First-principles data

PBE gives InGaPSb (Pmm2) a unit cell volume of 113.3 Å³, a number of formula units Z of 1 and a volume per atom of 28.31 Å³. r²SCAN+U gives Ir2MoO6 (P42/mnm) a unit cell volume of 196.4 Å³ and a number of atoms in the cell of 18. r²SCAN+rVV10 gives IrRh (P4/mmm) a unit cell volume (2 atoms) of 27.64 Å³. PET-MAD-S 1.6 (machine-learned potential) predicts that Ga3N2As (P3m1) has a unit cell volume (12 atoms) of 175.0 Å³. r²SCAN+D4 predicts that monoclinic benzene (C6H6) (P21/c) has a unit cell volume of 222.9 Å³ and a number of atoms in the cell of 24. r2SCAN gives Mg4MnSe4Te (I-4) a unit cell volume (20 atoms) of 548.9 Å³ and a volume per atom of 27.44 Å³. r2SCAN predicts that tetragonal potassium azide (I4/mcm) has a unit cell volume of 261.1 Å³ and a number of formula units Z of 4. PBE predicts that PbCdSeTe (Amm2) has a unit cell volume of 248.9 Å³ and a number of atoms in the cell of 8. rVV10 predicts that SnHfSSe3 (Cm) has a unit cell volume of 306.8 Å³ and a number of atoms in the cell of 12. PBEsol gives NbMoCu6 (P4/mmm) a unit cell volume of 101.4 Å³ and a number of atoms in the cell of 8. PET-OMat-S (machine-learned potential) predicts that Sc3Ta3Cd2 (P-4m2) has a unit cell volume (8 atoms) of 161.9 Å³. r2SCAN predicts that CaNi (Cmcm) has a unit cell volume (Z = 4) of 174.8 Å³. vdW-DF3-opt2 gives sphalerite zinc(II) selenide a unit cell volume (Z = 4) of 184.0 Å³ and a volume per atom of 23.00 Å³. PBEsol gives Ca2Ir4GaSi3 (P-4m2) a unit cell volume of 167.8 Å³ and a number of formula units Z of 1. MACE-MPA-0 (machine-learned potential) predicts that ZrPtCuSn (F-43m) has a unit cell volume (16 atoms) of 284.1 Å³ and a volume per atom of 17.76 Å³. PET-OMat-S (machine-learned potential) predicts that Mg3Y3ZnSi2 (P-62m) has a unit cell volume (Z = 1) of 195.0 Å³.